Simulation summary

NbBa3KO6 in R-3c was studied in r²SCAN, where its 298 K rms displacement ⟨u_c²⟩^(1/2) of potassium atoms equals 0.077 Å, its K RMS displacement ⊥ c at 298 K equals 0.123 Å, its 298 K rms displacement ⟨u_c²⟩^(1/2) of barium atoms equals 0.094 Å, its Ba RMS displacement ⊥ c at 298 K equals 0.090 Å, its 298 K rms displacement ⟨u_c²⟩^(1/2) of niobium atoms equals 0.069 Å and its Nb RMS displacement ⊥ c at 298 K equals 0.068 Å.
BaP4Te2 in Pnma was studied in r²SCAN+rVV10, where its Ba rms displacement from equilibrium along a, ⟨u_a²⟩^(1/2), at 298 K equals 0.128 Å, its root-mean-square displacement of barium atoms along b at 298 K equals 0.114 Å, its 298 K rms displacement ⟨u_c²⟩^(1/2) of barium atoms equals 0.115 Å, its P rms displacement from equilibrium along a, ⟨u_a²⟩^(1/2), at 298 K equals 0.102 Å, its root-mean-square displacement of phosphorus atoms along b at 298 K equals 0.088 Å and its 298 K rms displacement ⟨u_c²⟩^(1/2) of phosphorus atoms equals 0.110 Å.
LiSmGe in P-62m was studied in r²SCAN, where its 298 K rms displacement ⟨u_c²⟩^(1/2) of lithium atoms equals 0.111 Å, its Li RMS displacement ⊥ c at 298 K equals 0.120 Å, its 298 K rms displacement ⟨u_c²⟩^(1/2) of samarium atoms equals 0.082 Å, its Sm RMS displacement ⊥ c at 298 K equals 0.086 Å, its 298 K rms displacement ⟨u_c²⟩^(1/2) of germanium atoms equals 0.078 Å and its Ge RMS displacement ⊥ c at 298 K equals 0.089 Å.
Sc2Cu2Ba3O5S2 in I4/mmm was studied in r²SCAN, where its 298 K rms displacement ⟨u_c²⟩^(1/2) of barium atoms equals 0.096 Å, its Ba RMS displacement ⊥ c at 298 K equals 0.081 Å, its 298 K rms displacement ⟨u_c²⟩^(1/2) of copper atoms equals 0.124 Å, its Cu RMS displacement ⊥ c at 298 K equals 0.170 Å, its 298 K rms displacement ⟨u_c²⟩^(1/2) of scandium atoms equals 0.076 Å and its Sc RMS displacement ⊥ c at 298 K equals 0.064 Å.
Within r²SCAN, PbCaSr in Pnma is found to have a Sr rms displacement from equilibrium along a, ⟨u_a²⟩^(1/2), at 298 K of 0.121 Å, a root-mean-square displacement of strontium atoms along b at 298 K of 0.132 Å, a 298 K rms displacement ⟨u_c²⟩^(1/2) of strontium atoms of 0.125 Å, a Ca rms displacement from equilibrium along a, ⟨u_a²⟩^(1/2), at 298 K of 0.127 Å, a root-mean-square displacement of calcium atoms along b at 298 K of 0.111 Å and a 298 K rms displacement ⟨u_c²⟩^(1/2) of calcium atoms of 0.113 Å.
Within r²SCAN+rVV10, HfSe3 (hafnium triselenide) in P21/m is found to have a Hf rms displacement from equilibrium along a, ⟨u_a²⟩^(1/2), at 298 K of 0.086 Å, a root-mean-square displacement of hafnium atoms along b at 298 K of 0.072 Å, a 298 K rms displacement ⟨u_c²⟩^(1/2) of hafnium atoms of 0.089 Å, a Se rms displacement from equilibrium along a, ⟨u_a²⟩^(1/2), at 298 K of 0.091 Å, a root-mean-square displacement of selenium atoms along b at 298 K of 0.101 Å and a 298 K rms displacement ⟨u_c²⟩^(1/2) of selenium atoms of 0.109 Å.
CuIn2PS2 in I-4m2 was studied in r²SCAN, where its 298 K rms displacement ⟨u_c²⟩^(1/2) of copper atoms equals 0.143 Å, its Cu RMS displacement ⊥ c at 298 K equals 0.132 Å, its 298 K rms displacement ⟨u_c²⟩^(1/2) of indium atoms equals 0.105 Å, its In RMS displacement ⊥ c at 298 K equals 0.101 Å, its 298 K rms displacement ⟨u_c²⟩^(1/2) of phosphorus atoms equals 0.098 Å and its P RMS displacement ⊥ c at 298 K equals 0.097 Å.
Within r²SCAN+U, K2MnF5·H2O in P21/m is found to have an O rms displacement from equilibrium along a, ⟨u_a²⟩^(1/2), at 298 K of 0.187 Å, a root-mean-square displacement of oxygen atoms along b at 298 K of 0.154 Å, a 298 K rms displacement ⟨u_c²⟩^(1/2) of oxygen atoms of 0.201 Å, a H rms displacement from equilibrium along a, ⟨u_a²⟩^(1/2), at 298 K of 0.206 Å, a root-mean-square displacement of hydrogen atoms along b at 298 K of 0.181 Å and a 298 K rms displacement ⟨u_c²⟩^(1/2) of hydrogen atoms of 0.215 Å.
Within r²SCAN+rVV10, C4H14F2N2O10P2U2 in P-1 is found to have a N rms displacement from equilibrium along a, ⟨u_a²⟩^(1/2), at 298 K of 0.128 Å, a root-mean-square displacement of nitrogen atoms along b at 298 K of 0.149 Å, a 298 K rms displacement ⟨u_c²⟩^(1/2) of nitrogen atoms of 0.154 Å, a H rms displacement from equilibrium along a, ⟨u_a²⟩^(1/2), at 298 K of 0.206 Å, a root-mean-square displacement of hydrogen atoms along b at 298 K of 0.209 Å and a 298 K rms displacement ⟨u_c²⟩^(1/2) of hydrogen atoms of 0.199 Å.
BaLa2Ta2N6 in I4/mmm was studied in r²SCAN, where its 298 K rms displacement ⟨u_c²⟩^(1/2) of barium atoms equals 0.078 Å, its Ba RMS displacement ⊥ c at 298 K equals 0.074 Å, its 298 K rms displacement ⟨u_c²⟩^(1/2) of lanthanum atoms equals 0.070 Å, its La RMS displacement ⊥ c at 298 K equals 0.071 Å, its 298 K rms displacement ⟨u_c²⟩^(1/2) of tantalum atoms equals 0.060 Å and its Ta RMS displacement ⊥ c at 298 K equals 0.058 Å.
PrCrO3 in Pnma was studied in r²SCAN+U, where its Pr rms displacement from equilibrium along a, ⟨u_a²⟩^(1/2), at 298 K equals 0.068 Å, its root-mean-square displacement of praseodymium atoms along b at 298 K equals 0.063 Å, its 298 K rms displacement ⟨u_c²⟩^(1/2) of praseodymium atoms equals 0.065 Å, its Cr rms displacement from equilibrium along a, ⟨u_a²⟩^(1/2), at 298 K equals 0.053 Å, its root-mean-square displacement of chromium atoms along b at 298 K equals 0.052 Å and its 298 K rms displacement ⟨u_c²⟩^(1/2) of chromium atoms equals 0.052 Å.
NaGeO5As in C2/c was studied in r²SCAN, where its Na rms displacement from equilibrium along a, ⟨u_a²⟩^(1/2), at 298 K equals 0.112 Å, its root-mean-square displacement of sodium atoms along b at 298 K equals 0.085 Å, its 298 K rms displacement ⟨u_c²⟩^(1/2) of sodium atoms equals 0.133 Å, its Ge rms displacement from equilibrium along a, ⟨u_a²⟩^(1/2), at 298 K equals 0.067 Å, its root-mean-square displacement of germanium atoms along b at 298 K equals 0.062 Å and its 298 K rms displacement ⟨u_c²⟩^(1/2) of germanium atoms equals 0.053 Å.
Within r²SCAN, ordered Hf0.5Ti0.5O2 in P21212 is found to have an O rms displacement from equilibrium along a, ⟨u_a²⟩^(1/2), at 298 K of 0.073 Å, a root-mean-square displacement of oxygen atoms along b at 298 K of 0.071 Å and a 298 K rms displacement ⟨u_c²⟩^(1/2) of oxygen atoms of 0.073 Å.
Within r²SCAN, Sr4IrO6 in R-3c is found to have a 298 K rms displacement ⟨u_c²⟩^(1/2) of strontium atoms of 0.076 Å, a Sr RMS displacement ⊥ c at 298 K of 0.082 Å, a 298 K rms displacement ⟨u_c²⟩^(1/2) of iridium atoms of 0.054 Å, an Ir RMS displacement ⊥ c at 298 K of 0.060 Å, a 298 K rms displacement ⟨u_c²⟩^(1/2) of oxygen atoms of 0.079 Å and an O RMS displacement ⊥ c at 298 K of 0.089 Å.
Within r²SCAN+rVV10, CaI2 (calcium iodide) in P-3m1 is found to have a 298 K rms displacement ⟨u_c²⟩^(1/2) of calcium atoms of 0.182 Å, a Ca RMS displacement ⊥ c at 298 K of 0.136 Å, a 298 K rms displacement ⟨u_c²⟩^(1/2) of iodine atoms of 0.154 Å and an I RMS displacement ⊥ c at 298 K of 0.153 Å.
ScGd3O6 in Cmc21 was studied in r²SCAN, where its O rms displacement from equilibrium along a, ⟨u_a²⟩^(1/2), at 298 K equals 0.087 Å, its root-mean-square displacement of oxygen atoms along b at 298 K equals 0.083 Å and its 298 K rms displacement ⟨u_c²⟩^(1/2) of oxygen atoms equals 0.079 Å.
Zn2HgMg2Se5 in I-4m2 was studied in r²SCAN+rVV10, where its 298 K rms displacement ⟨u_c²⟩^(1/2) of selenium atoms equals 0.112 Å and its Se RMS displacement ⊥ c at 298 K equals 0.115 Å.
Rb3OI in P63/mmc was studied in r²SCAN+rVV10, where its 298 K rms displacement ⟨u_c²⟩^(1/2) of rubidium atoms equals 0.191 Å, its Rb RMS displacement ⊥ c at 298 K equals 0.186 Å, its 298 K rms displacement ⟨u_c²⟩^(1/2) of oxygen atoms equals 0.130 Å, its O RMS displacement ⊥ c at 298 K equals 0.140 Å, its 298 K rms displacement ⟨u_c²⟩^(1/2) of iodine atoms equals 0.186 Å and its I RMS displacement ⊥ c at 298 K equals 0.169 Å.
Zn3(AsO4)2 (zinc orthoarsenate) in P21/c was studied in r²SCAN, where its O rms displacement from equilibrium along a, ⟨u_a²⟩^(1/2), at 298 K equals 0.106 Å, its root-mean-square displacement of oxygen atoms along b at 298 K equals 0.105 Å and its 298 K rms displacement ⟨u_c²⟩^(1/2) of oxygen atoms equals 0.111 Å.
orthorhombic lithium magnesium nitride was studied in r²SCAN, where its N rms displacement from equilibrium along a, ⟨u_a²⟩^(1/2), at 298 K equals 0.074 Å, its root-mean-square displacement of nitrogen atoms along b at 298 K equals 0.069 Å and its 298 K rms displacement ⟨u_c²⟩^(1/2) of nitrogen atoms equals 0.072 Å.
Within r²SCAN, ordered Sc0.5Al0.5N in Pmc21 is found to have a N rms displacement from equilibrium along a, ⟨u_a²⟩^(1/2), at 298 K of 0.069 Å, a root-mean-square displacement of nitrogen atoms along b at 298 K of 0.067 Å and a 298 K rms displacement ⟨u_c²⟩^(1/2) of nitrogen atoms of 0.076 Å.
Within r²SCAN, YSn2 in Cmcm is found to have an Y rms displacement from equilibrium along a, ⟨u_a²⟩^(1/2), at 298 K of 0.083 Å, a root-mean-square displacement of yttrium atoms along b at 298 K of 0.087 Å, a 298 K rms displacement ⟨u_c²⟩^(1/2) of yttrium atoms of 0.087 Å, a Sn rms displacement from equilibrium along a, ⟨u_a²⟩^(1/2), at 298 K of 0.092 Å, a root-mean-square displacement of tin atoms along b at 298 K of 0.112 Å and a 298 K rms displacement ⟨u_c²⟩^(1/2) of tin atoms of 0.089 Å.
Within r²SCAN+U, CoZnTeO6 in P-31c is found to have a 298 K rms displacement ⟨u_c²⟩^(1/2) of oxygen atoms of 0.077 Å and an O RMS displacement ⊥ c at 298 K of 0.072 Å.
MnBa2O3F in P4/nmm was studied in r²SCAN+U, where its 298 K rms displacement ⟨u_c²⟩^(1/2) of fluorine atoms equals 0.131 Å and its F RMS displacement ⊥ c at 298 K equals 0.130 Å.